r²SCAN+rVV10 run on CsGdHgS3 (space group #63) finished: unit cell volume (Z = 4) = 682.1 Å³, volume per atom = 28.42 Å³
r²SCAN+D3(BJ) run on C2MgN2S2 (space group P21/c) finished: unit cell volume (14 atoms) = 245.0 Å³
vdW-DF2 run on C14H9I (space group #62) finished: unit cell volume = 1130 Å³, number of atoms in the cell = 96, volume per atom = 11.77 Å³
DFT-r2SCAN run on Ta2NiP (space group #11) finished: unit cell volume (8 atoms) = 113.8 Å³
r²SCAN+D3(BJ) run on K2MgGeS4 (space group #5) finished: volume of the unit cell = 409.0 Å³, number of formula units Z = 2
DFT-r2SCAN run on Ti2CoRh (space group #123) finished: unit cell volume = 56.20 Å³, number of atoms in the cell = 4
DFT-HSE06 run on K4Cu4AlF15 (space group #6) finished: cell volume (24 atoms) = 330.5 Å³
DFT-r2SCAN run on RbKCaSnO4 (space group #10) finished: unit-cell volume = 122.7 Å³, number of atoms in the cell = 8
DFT-r2SCAN run on In9GaBi2 (space group #123) finished: conventional cell volume = 323.8 Å³, number of formula units Z = 1
MACE-MPA-0 (machine-learned potential) run on AgGaAsCl (space group #24) finished: conventional cell volume (Z = 4) = 436.1 Å³
rev-vdW-DF2 run on Ti2SSe3 (space group P3m1) finished: cell volume V = 259.2 Å³, number of formula units Z = 2, volume per atom = 21.60 Å³
r²SCAN+U run on triiron tetraoxide (space group #51) finished: cell volume V = 154.1 Å³, number of formula units Z = 2
DFT-r2SCAN run on Y2Ni2Ag (space group #65) finished: unit cell volume = 195.1 Å³, number of formula units Z = 2
SevenNet-l3i5 (machine-learned potential) run on SrCaH4 (space group #31) finished: unit cell volume = 161.0 Å³, number of formula units Z = 2
DFT-r2SCAN run on Ru2O5 (space group #15) finished: unit-cell volume (Z = 4) = 296.0 Å³
DFT-r2SCAN run on Zr6TiV3Ag2 (space group #63) (remark: not the ground state; doubtful) finished: unit cell volume (Z = 4) = 952.1 Å³, volume per atom = 19.84 Å³
DFT-r2SCAN run on LaIrPt (space group #74) finished: cell volume = 232.8 Å³, number of formula units Z = 4, volume per atom = 19.40 Å³
DFT-PBE run on TaWSi4 (space group #22) finished: unit cell volume (Z = 4) = 343.3 Å³
DFT-r2SCAN run on Y2Pt3AuSi4 (space group #115) finished: unit cell volume = 174.6 Å³, number of atoms in the cell = 10, volume per atom = 17.46 Å³
vdW-DF run on magnesium monoxide (space group #160) finished: cell volume (hexagonal axes) = 227.5 Å³, number of atoms in the cell = 18
DFT-r2SCAN run on TiAl3-type VPd3 finished: unit-cell volume = 115.9 Å³, number of formula units Z = 2, volume per atom = 14.49 Å³
r²SCAN+D4 run on H6P2O5Cl2 (space group #1) finished: cell volume (15 atoms) = 210.6 Å³
DFT-r2SCAN run on NaCuHg2F8 (space group #65) finished: volume of the unit cell = 346.3 Å³, number of formula units Z = 2, volume per atom = 14.43 Å³
DFT-PBE run on MnRhSb (space group P4/nmm) finished: volume of the conventional unit cell (6 atoms) = 106.2 Å³